Computed values

formula  space group  method  result
orthorhombic Pt2Ni3U  Imm2, #44  rVV10  cell volume V (Z = 2) 186.0 Å³
AgBa2InTe4  I-42m  r2SCAN  cell volume V 540.3 Å³; number of atoms in the cell 16; volume per atom 33.77 Å³
cubic PdPtSi  F-43m, #216  PBE  cell volume V (12 atoms) 188.3 Å³; volume per atom 15.69 Å³
tetragonal ZrSnMg2O6  I4/m, #87  MACE-MPA-0 (machine-learned potential)  cell volume V 252.1 Å³; number of atoms in the cell 20
tetragonal TiCd2S4  I-42m, #121  HSE06+D3  cell volume V 339.8 Å³; number of formula units Z 2; volume per atom 24.27 Å³
bcc tantalum  -  EAM (force field)  cell volume V (2 atoms) 36.02 Å³; volume per atom 18.01 Å³
trigonal CuNiMo  P3m1, #156  PBE  cell volume V 39.53 Å³; number of atoms in the cell 3
Ir2Pd3  Immm  MACE-MPA-0 (machine-learned potential)  cell volume V (10 atoms) 148.0 Å³
tetragonal Rh3Cu  I4/mmm, #139  r2SCAN+rVV10  cell volume V (8 atoms) 105.4 Å³
MnFeIr2Co2Pb2  P-4m2  PBEsol  cell volume V (Z = 1) 120.1 Å³
cubic Mo4TaY  F-43m, #216  PBEsol  cell volume V (24 atoms) 427.8 Å³
monoclinic Nb2W2Se7Te  Pm, #6  PBE+D3(BJ)  cell volume V 251.4 Å³; number of formula units Z 1
hexagonal GaNb2B  P63/mmc, #194  SevenNet-l3i5 (machine-learned potential)  cell volume V 123.0 Å³; number of formula units Z 2
orthorhombic Pd2Ni3Fe3  Cmmm, #65  PET-OMat-S (machine-learned potential)  cell volume V 198.5 Å³; number of atoms in the cell 16; volume per atom 12.40 Å³
tetragonal In2ZnTe2O10  P42/mnm, #136  HSE06+D3  cell volume V (Z = 2) 348.0 Å³; volume per atom 11.60 Å³
cubic LiRb2Sb  F-43m, #216  MACE-MPA-0 (machine-learned potential)  cell volume V (Z = 4) 546.8 Å³; volume per atom 34.17 Å³
monoclinic Sc3Te2Se2  C2/m, #12  PET-OMat-S (machine-learned potential)  cell volume V 357.5 Å³; number of formula units Z 2
AlBNSb  P-6m2  LDA  cell volume V 65.44 Å³; number of atoms in the cell 4
antifluorite lithium selenide  -  PET-MAD (a learned potential that was trained on r2SCAN), at its own relaxed structure and not DFT's  cell volume V (Z = 4) 214.3 Å³
hexagonal Sn2ZnAuSr2  P-6m2, #187  r2SCAN  cell volume V 172.9 Å³; number of formula units Z 1
rhombohedral PbRaSe2  R-3m, #166  vdW-DF-cx  cell volume V (hexagonal axes) 401.4 Å³; number of formula units Z 3
La2Cu2Br  R-3m  PBE  cell volume V (hexagonal axes) 394.9 Å³; number of atoms in the cell 15; volume per atom 26.33 Å³
hexagonal NiY2Ge3  P6/mmm, #191  PBEsol  cell volume V (Z = 2) 228.9 Å³
monoclinic SbAs3Se6  P21/m, #11  HSE06+D3  cell volume V (20 atoms) 473.0 Å³